First-principles data

| formula | space group | case | method | remark | result | experiment |
|---|---|---|---|---|---|---|
| Ti$_3$Se$_4$ | C2/m, #12 | - | DFT (r2SCAN) | - | average partial charge on titanium by Bader partitioning 1.51 e; average partial charge on selenium by Bader partitioning -1.13 e | - |
| spinel ZnGa2O4 | Fd-3m | on the r2SCAN+rVV10 structure | DFT (r2SCAN) | of the electrons alone, at long wavelengths | optical index n 1.96; optical birefringence 0.000 | refractive index 2.074 (spinel, single crystal, at 300 nm, ellipsometry) |
| TlLaCu$_2$Cl$_6$ | R$\bar{3}$, #148 | - | DFT (r2SCAN) | doubtful | directionally averaged hole effective mass (harmonic mean) 5.396 mₑ | - |
| Co7Pt | Fm-3m | Ni substituting for Co (next to 12 Co), 1 in 28 | DFT (r2SCAN) | - | a-axis length 7.179 Å; mean dopant-site bond length (CN = 12) 2.545 Å; volume change per atom -0.066 % | - |